First-principles data

RbYLuF7 in Amm2 | r²SCAN | atomic volume 16.8 Å³ per atom
bixbyite In2O3 in Ia-3, C on O's site next to Si on In's site | HSE06 (remark: the host may rearrange around C_O–Si_In(+7); C_O–Si_In(+7) may not be converged; C_O(+6) may not be converged) | pairing energy (Fermi level at the host's own trapped hole's level, energy released on pairing) -0.20 eV
ilmenite-type CuVO3 in R-3, vanadium self-interstitial | r²SCAN with HSE06 band edges (remark: further charges may be stable) | unpaired electron number in the q = +5 state 0.00 | unpaired electron number in the q = +4 state 1 | unpaired electron number in the q = +3 state 2 | unpaired electron number in the q = +2 state 3 | unpaired electron number in the q = +1 state 4 | unpaired electron number in the q = -3 state 4
Ti3PtC2 in P63/mmc | Eliashberg theory (on r²SCAN's linear response, with PBEsol's spin-orbit correction) | r2SCAN λ⟨ω²⟩ with spin-orbit correction where applied 534 meV² | ω_log 14.3 meV
CrRu3 in Pmm2 | r²SCAN | resistivity–mean free path product along the worst axis 11.9 ×10⁻¹⁶ Ω m²
PbBi7O8Cl8 in P4mm | HSE06+D3 | ΔH_f -1.29 eV atom⁻¹
(101)-oriented MoO2 surface in Pnma | r²SCAN | E_surf 1.42 J/m²
TaW2Se2S4 in P3m1 | r²SCAN+rVV10 | transport spin polarization -39 %
BaSrMgSb2 in Cmc21, conduction electrons | r²SCAN+SOC (remark: The undoped crystal's own electrons and holes change the coefficient by 10 μV/K or more up to 10¹⁸ per cm³ at 900 K, and the second set's often at heavier doping and lower temperature too. Those values hang on the gap, and on giving electrons and holes the same relaxation time. r2SCAN usually makes a gap too narrow. HSE06 gives these bands a gap of 0.86 eV) | maximum S²σ/τ at 900 K for abs(S) ≥ 100 μV/K 17 ×10¹⁰ W/(m K² s)
Au3In3Sb in R-3, Pb substituting for In, 1 in 12 | MS-B86bl (remark: doubtful: it includes the strain energy of another functional's geometry) | energy of substitution 0.23 eV
La4CoAl in P21/m | r²SCAN | resistivity–mean free path product along the worst axis 32.7 ×10⁻¹⁶ Ω m² | transport spin polarization 7 %
TlIn2I3 in P21/m | r²SCAN+rVV10 | theoretical minimum direct band gap with spin-orbit coupling 1.65 eV
HgF2 in Fm-3m | HSE06, corrected for spin-orbit coupling | ΔH_f -1.47 eV atom⁻¹; vs experimental value: formation enthalpy -422.6 kJ/mol (cubic, 298 K)
La2Ni12Si7 in P-6 | r²SCAN | unscreened Drude plasma frequency ħω_p 2.26 eV | lowest unscreened intraband plasma energy over electric-field directions 1.37 eV | lowest plasmon energy 15.99 eV | −ε_1/ε_2 at 633 nm 0.05 | absorptance averaged over the solar spectrum in the opaque limit 42 % | light transmittance τ_v of a 10 nm layer 28 %
SrPd3Rh4O12 in Im-3 | r²SCAN | L* (CIELAB colour) 65 | CIELAB red-green coordinate a* -2 | b* value -8 | C*_ab 8
VCrMnSi in F-43m | r²SCAN | log-log slope of magnetic moment versus volume 1.80 | modulus of hydrostatic compression 213 GPa
(210)-oriented AgAl5S8 surface in F-43m | r²SCAN+rVV10 | E_surf 0.67 J/m²
Ge47S53 glass (at.%) | r²SCAN+rVV10 (remark: a learned potential made the glass) | dens. 3.50 g cm⁻³
IrSbS in Pmn21, elements: metals | r²SCAN+rVV10 | lowest E_f (antisite pair) 4.56 eV
RaCu2S2 in I4/mmm | r²SCAN | in-plane (ab) hole effective mass 0.96 m0 | hole effective mass along the c axis 6.3 m0
GaSb(001) with a Ti5Si3 overlayer | r²SCAN | interfacial energy γ 1.02 J/m²
alpha-Ga2O3 in R-3c | r²SCAN | mass per unit volume 6.46 g cm⁻³ | energy above the lowest-energy combination of other phases 18 meV atom⁻¹ | E_coh per atom 4.91 eV atom⁻¹; vs experimental value: density 6.44 g/cm³ (α, X-ray density); Ga2O3 (C2/m): cohesive energy 4.94 eV per atom (heats of formation)
Ga5N2As2Sb in R3m, +2% (0001) biaxial strain, out-of-plane dimension fixed | SevenNet-0 (machine-learned potential) | lowest optical-branch frequency at the BZ center (negative for an imaginary mode) 29.81 cm⁻¹
C6H6IP in P21/m | HSE06+D3 | lattice constant a 7.114 Å | unit-cell parameter b 7.023 Å | lattice parameter c 7.876 Å | mass per unit volume 1.997 g cm⁻³ | ⟨d_NN⟩ 1.247 Å | β angle of the conventional unit cell 94.22 °
LaMn2SiN in Cmcm | PBEsol | magnetization M 0.00 μB/atom
Cs3MgBr6 in Cmc21 | r²SCAN+rVV10 | atomic volume 43.6 Å³ per atom
ScPdPtGa in F-43m, neutral Ga vacancy, Ga-rich | r²SCAN | formation energy before relaxation 2.21 eV
Ba2ZnF6 in P-3m1, +0.75% uniaxial strain along [0001] | N12 | average ε_∞ 2.552 | n_avg (long-wavelength limit, mean over directions) 1.597 | optical birefringence (extraordinary minus ordinary) -0.003
V2O3 in P-1 | r²SCAN+U and HSE06 | ε_∞ 5.19 | ionic dielectric constant 7.71 | refractive index 2.28 | n_max − n_min 0.216 | below-gap reflectance 0.152 | optical polarizability 7.44 Å³ per formula unit
largely disordered Tc3Pb/a-Al2O3 interface, interfacial oxygen 4.5 nm⁻² | r²SCAN (remark: a learned potential made the glass; this method failed its lab check) | effective work function 5.099 eV
Mg2ZnN2 in I4/mmm, conduction electrons | r²SCAN+SOC (remark: The undoped crystal's own electrons and holes change the coefficient by 10 μV/K or more up to 10¹⁸ per cm³ at 600 K and up to 10¹⁹ at 900 K, and the second set's often at heavier doping and lower temperature too. Those values hang on the gap, and on giving electrons and holes the same relaxation time. r2SCAN usually makes a gap too narrow. HSE06 gives these bands a gap of 1.33 eV) | thermopower at 600 K for a doping level of 1e+18 cm⁻³ -570 μV/K | thermopower at 600 K for a doping level of 1e+19 cm⁻³ -406 μV/K | thermopower at 600 K for a doping level of 1e+20 cm⁻³ -216 μV/K | thermopower at 600 K for a doping level of 1e+21 cm⁻³ -75 μV/K
BiHAt2 in P63/mmc | rVV10 | hole effective mass (harmonic mean over directions) 0.256 m0